Simulation summary

We ran r²SCAN+U on F8Mn2Ti (space group C2/m) and found that its MFA critical temperature Tc is 19 K, its Curie–Weiss temperature is -7.8 K, its energy span of the magnon dispersion is 2.5 meV and its maximum magnon velocity v_max is 0.76 km/s.
When Br4CsFeK (space group P-1) is calculated with r²SCAN+U+rVV10, the MFA critical temperature Tc is 3.4 K, the Curie–Weiss temperature is -5.8 K, the energy span of the magnon dispersion is 0.59 meV and the maximum magnon velocity v_max is 0.55 km/s.
When Cr4CuFeS4Se4 (space group F-43m) is calculated with r²SCAN, the MFA critical temperature Tc is 266 K.
When CoSbY (space group Pnma) is calculated with r²SCAN, the MFA critical temperature Tc is 600 K, the Curie–Weiss temperature is 600 K and the energy span of the magnon dispersion is 479 meV.
We ran r²SCAN on FeK3Se3 (space group P21/c) and found that its MFA critical temperature Tc is 619 K, its Curie–Weiss temperature is -657 K and its energy span of the magnon dispersion is 28 meV.
We ran r²SCAN on CoNiZnAl (space group P4mm) (remark: The state that began with all its spins parallel has lost its moments, and lies 43 meV per spin above this order in r2SCAN, which is far less than parallel spins do in the model. So its spins don't follow the model, and none of these values can be relied on) and found that its MFA critical temperature Tc is 395 K and its energy span of the magnon dispersion is 400 meV.
We ran r²SCAN+U on B2Ca2CoO6 (space group C2/m) and found that its MFA critical temperature Tc is 26 K, its Curie–Weiss temperature is -23 K, its energy span of the magnon dispersion is 4.6 meV and its maximum magnon velocity v_max is 3.1 km/s.
When GaN2SnV4 (space group P-6m2) is calculated with r²SCAN, the MFA critical temperature Tc is 807 K, the Curie–Weiss temperature is -636 K and the energy span of the magnon dispersion is 452 meV.
When LiTi3Se6 (space group P-3m1) is calculated with r²SCAN, the MFA critical temperature Tc is 200 K and the Curie–Weiss temperature is 200 K.
We ran r²SCAN on Ba3ScTi2O8 (space group P-3m1) and found that its MFA critical temperature Tc is 226 K and its Curie–Weiss temperature is 215 K.
We ran r²SCAN+rVV10 on FeC6O2N6H8 (space group C2/m) and found that its MFA critical temperature Tc is 6.2 K and its Curie–Weiss temperature is -4.7 K.
We ran r²SCAN on BaMnSe4Sr2 (space group Cmcm) and found that its MFA critical temperature Tc is 132 K, its Curie–Weiss temperature is -152 K and its energy span of the magnon dispersion is 15 meV.
When BaCa2O5Ru (space group Immm) is calculated with r²SCAN, the MFA critical temperature Tc is 430 K and the Curie–Weiss temperature is 373 K.
We ran r²SCAN on CoCrSi (space group Pnma) and found that its MFA critical temperature Tc is 1190 K, its Curie–Weiss temperature is -1160 K, its energy span of the magnon dispersion is 305 meV and its maximum magnon velocity v_max is 71 km/s.
When Bi2O6Ru (space group C2/m) is calculated with r²SCAN, the MFA critical temperature Tc is 555 K, the Curie–Weiss temperature is -401 K, the energy span of the magnon dispersion is 277 meV and the maximum magnon velocity v_max is 160 km/s.
We ran r²SCAN on F6RuY (space group R-3) and found that its MFA critical temperature Tc is 0.52 K, its Curie–Weiss temperature is 0.52 K and its energy span of the magnon dispersion is 0.51 meV.
When Fr2I6LiMo (space group Fm-3m) is calculated with r²SCAN+U+rVV10, the MFA critical temperature Tc is 9.7 K, the Curie–Weiss temperature is -29 K and the energy span of the magnon dispersion is 3.3 meV.
When MnIrCl6 (space group C2) is calculated with r²SCAN, the MFA critical temperature Tc is 128 K, the Curie–Weiss temperature is 128 K and the energy span of the magnon dispersion is 24 meV.
When Ca5MnP4 (space group Cm) is calculated with r²SCAN, the MFA critical temperature Tc is 313 K, the Curie–Weiss temperature is -310 K, the energy span of the magnon dispersion is 34 meV and the maximum magnon velocity v_max is 21 km/s.
We ran r²SCAN on Pd2Pt2Rh (space group R-3m) and found that its MFA critical temperature Tc is 710 K, its Curie–Weiss temperature is 641 K and its energy span of the magnon dispersion is 849 meV.
When Br6In2MnZn (space group P1) is calculated with r²SCAN+U+rVV10, the MFA critical temperature Tc is 1.9 K, the Curie–Weiss temperature is -2.8 K, the energy span of the magnon dispersion is 0.26 meV and the maximum magnon velocity v_max is 0.23 km/s.
When Cs2Mn3ScF12 (space group R-3m) is calculated with r²SCAN, the MFA critical temperature Tc is 258 K and the Curie–Weiss temperature is 256 K.
When Ba3ZnIrO6 (space group C2/c) is calculated with r²SCAN, the MFA critical temperature Tc is 22 K and the Curie–Weiss temperature is 22 K.
When AsBaO5Pd (space group C2/c) is calculated with r²SCAN (remark: Some of its fitted couplings may be false, so none of these values can be relied on), the MFA critical temperature Tc is 83 K, the Curie–Weiss temperature is -16 K, the energy span of the magnon dispersion is 247 meV and the maximum magnon velocity v_max is 110 km/s.
We ran r²SCAN on Co4MgTa (space group F-43m) and found that its MFA critical temperature Tc is 1090 K and its Curie–Weiss temperature is 1090 K.
When Ca3Cu2O6Sr (space group Cm) is calculated with r²SCAN, the MFA critical temperature Tc is 481 K, the Curie–Weiss temperature is -367 K, the energy span of the magnon dispersion is 488 meV and the maximum magnon velocity v_max is 270 km/s.
When CaMg14NiO16 (space group Pmmm) is calculated with r²SCAN, the MFA critical temperature Tc is 247 K, the Curie–Weiss temperature is -231 K, the energy span of the magnon dispersion is 68 meV and the maximum magnon velocity v_max is 44 km/s.
When O8S2TlV (space group R-3) is calculated with r²SCAN+U, the MFA critical temperature Tc is 4.2 K and the Curie–Weiss temperature is 4.2 K.
We ran r²SCAN on AlPd2Ti (space group P4/mmm) and found that its MFA critical temperature Tc is 382 K, its Curie–Weiss temperature is 360 K and its energy span of the magnon dispersion is 534 meV.
When CrGaTi2 (space group P4/mmm) is calculated with r²SCAN, the MFA critical temperature Tc is 580 K, the Curie–Weiss temperature is 456 K and the energy span of the magnon dispersion is 381 meV.